compound	space group	case	functional	remark	result
In2Se3Tl2	#12	-	r2SCAN+rVV10	-	Bader volume averaged over Tl sites 31.4 Å³; Bader volume averaged over In sites 24.8 Å³; Bader volume averaged over Se sites 33.8 Å³
MgZr2Ti	P4/mmm	-	DFT (r2SCAN)	-	bulk elastic modulus 76 GPa
Gd3O3Sb	#12	-	DFT (r2SCAN)	without LO-TO splitting	highest phonon wavenumber at q = 0 (without LO–TO splitting) 521 cm^-1
CaCuS2ScTe	#63	antimony substitutional on tellurium (Sb_{Te}), 1-in-6 replacement	r2SCAN+SOC	-	theoretical gap between the highest occupied and lowest unoccupied levels 0.000 eV
NdScO3	Pnma	-	DFT (r2SCAN)	-	zz component of the Sc electric-field-gradient tensor in its principal axis system -0.82 ×10²¹ V/m²; asymmetry parameter η of the Sc EFG tensor 0.86; magnitude of the Sc quadrupole coupling constant 4.38 MHz; highest-frequency Sc NQR line 0.864 MHz
CaMgSe2	#166	bromine substitutional on selenium (Br_{Se}), defect formation energy minimized over growth conditions	r2SCAN with HSE06 band edges	-	formation energy in the +1 charge state with the Fermi level at the valence band maximum -1.89 eV; formation energy in the 0 charge state with the Fermi level at the valence band maximum 1.45 eV
AlLaO3	#63	-	DFT (r2SCAN)	-	Bader volume averaged over La sites 18.6 Å³; Bader volume averaged over Al sites 3.6 Å³; Bader volume averaged over O sites 17.1 Å³
Ga2LaNiZn	#44	-	DFT (r2SCAN)	-	density of states at the Fermi level 0.55 per eV per atom
filled skutterudite EuOs4Sb12	-	-	r2SCAN+rVV10	-	shortest Os–Sb distance 2.63 Å; shortest Eu–Sb distance 3.50 Å
Al6Ni3Rh	#38	-	DFT (PBEsol)	-	V/N 13 Å^3/atom
C10H10B2N4	P21/m	-	r2SCAN+rVV10	-	electron effective mass m_e* along the b direction 3.1 m₀; electron effective mass at 14° from c* 6.8 m₀; electron effective mass along a direction 14° from [100] 38 m₀
Hf4Al2CF	P-3m1	-	PET-MAD-S 1.6 (machine-learned potential)	-	bulk elastic modulus 114 GPa
C6N6Na2Pt	#162	+1.5% (0001) biaxial strain, out-of-plane dimension fixed	hybrid DFT (HSE06)	-	theoretical band-gap energy 7.2 eV
In0.5625Al0.4375P/Al0.125Ga0.875As on GaAs(001)	-	-	HSE06+SOC	-	conduction band offset ΔE_c (positive if lower in the first layer) -0.143 eV; valence band offset ΔE_v (positive if lower in the second layer) -0.621 eV; theoretical energy gap of the first layer 2.203 eV; theoretical energy gap of the second layer 1.439 eV
Sr4Te3	R-3m	-	DFT (PBEsol)	-	V/N 40 Å^3/atom
AlCoHf	#189	-	DFT (r2SCAN)	-	net magnetic moment μ 0.1 Bohr magnetons per atom